DFT results

According to r²SCAN, Sc7Al (space group Fm-3m) has a distance to the convex hull of 110 meV atom⁻¹, a cohesive energy of the solid of 4.01 eV per atom, a N(E<sub>F</sub>) of 0.85 per eV per atom, a bare electronic specific heat coefficient γ of 16.00 mJ/(mol K²) and a mass density of 3.02 g/cc.
According to r²SCAN, Ca12MgZn6 (space group Im-3) has a distance to the convex hull of 25 meV atom⁻¹, a cohesive energy of the solid of 2.02 eV per atom, a N(E<sub>F</sub>) of 0.78 per eV per atom, a bare electronic specific heat coefficient γ of 35.0 mJ/(mol K²) and a mass density of 2.50 g/cc.
At the r²SCAN level, HfGeSe (space group P4/nmm, #129) shows a distance to the convex hull of 0.0 meV atom⁻¹, a cohesive energy of the solid of 5.30 eV per atom, a N(E<sub>F</sub>) of 0.11 per eV per atom, a bare electronic specific heat coefficient γ of 0.78 mJ/(mol K²), a mass density of 9.71 g/cc and a spin-orbit-corrected formation energy per atom of -1.041 eV per atom. As measured, it has a density of 9.8 g/cm³ (tetragonal, X-ray density from lattice parameters).
At the r2SCAN+rVV10 level, Ra<sub>6</sub>S<sub>5</sub> (space group C2/m, #12) shows a distance to the convex hull of 47 meV atom⁻¹, a cohesive energy of the solid of 4.34 eV per atom, a N(E<sub>F</sub>) of 0.34 per eV per atom, a bare electronic specific heat coefficient γ of 8.8 mJ/(mol K²), a mass density of 5.84 g/cc and a spin-orbit-corrected formation energy per atom of -2.034 eV per atom.
At the r²SCAN level, Pd2GaAs (space group P21/c) shows a distance to the convex hull of 42 meV atom⁻¹, a cohesive energy of the solid of 3.97 eV per atom, a N(E<sub>F</sub>) of 0.26 per eV per atom, a bare electronic specific heat coefficient γ of 2.44 mJ/(mol K²) and a mass density of 9.11 g/cc.
At the r²SCAN level, BaRh5Sb2 (space group Immm) shows a distance to the convex hull of 127 meV atom⁻¹, a cohesive energy of the solid of 4.68 eV per atom, a N(E<sub>F</sub>) of 0.61 per eV per atom, a bare electronic specific heat coefficient γ of 11.52 mJ/(mol K²), a mass density of 9.58 g/cc and a spin-orbit-corrected formation energy per atom of -0.381 eV per atom.
According to r2SCAN+U, BaMn<sub>3</sub>(BO<sub>3</sub>)<sub>4</sub> (space group R32, #155) has a distance to the convex hull of 94 meV atom⁻¹, a N(E<sub>F</sub>) of 0.14 per eV per atom, a bare electronic specific heat coefficient γ of 6.4 mJ/(mol K²) and a mass density of 4.27 g/cc.
According to r²SCAN, Sc<sub>2</sub>Ru<sub>5</sub>InSi<sub>2</sub> (space group P4/mbm, #127) has a distance to the convex hull of 5 meV atom⁻¹, a cohesive energy of the solid of 5.76 eV per atom, a N(E<sub>F</sub>) of 0.63 per eV per atom, a bare electronic specific heat coefficient γ of 14.9 mJ/(mol K²) and a mass density of 8.20 g/cc.
According to r²SCAN, Mg<sub>2</sub>PdCu (space group P4/mmm, #123) has a distance to the convex hull of 36 meV atom⁻¹, a cohesive energy of the solid of 3.24 eV per atom, a N(E<sub>F</sub>) of 0.34 per eV per atom, a bare electronic specific heat coefficient γ of 3.20 mJ/(mol K²) and a mass density of 5.85 g/cc.
At the r²SCAN level, Bi<sub>3</sub>TcO<sub>7</sub> (space group P2<sub>1</sub>, #4) shows a distance to the convex hull of 35 meV atom⁻¹, a cohesive energy of the solid of 4.38 eV per atom, a N(E<sub>F</sub>) of 0.21 per eV per atom, a bare electronic specific heat coefficient γ of 5.5 mJ/(mol K²), a mass density of 8.78 g/cc and a spin-orbit-corrected formation energy per atom of -1.252 eV per atom.
At the r2SCAN+rVV10 level, La<sub>4</sub>IrTe<sub>2</sub>Se (space group P2/m, #10) shows a distance to the convex hull of 11 meV atom⁻¹, a cohesive energy of the solid of 5.71 eV per atom, a N(E<sub>F</sub>) of 0.73 per eV per atom, a bare electronic specific heat coefficient γ of 13.76 mJ/(mol K²), a mass density of 7.26 g/cc and a spin-orbit-corrected formation energy per atom of -1.678 eV per atom.
At the r²SCAN level, Ag<sub>3</sub>Ga<sub>3</sub>Al<sub>2</sub> (space group C2/m, #12) shows a distance to the convex hull of 132 meV atom⁻¹, a cohesive energy of the solid of 2.94 eV per atom, a N(E<sub>F</sub>) of 0.28 per eV per atom, a bare electronic specific heat coefficient γ of 5.28 mJ/(mol K²) and a mass density of 6.61 g/cc.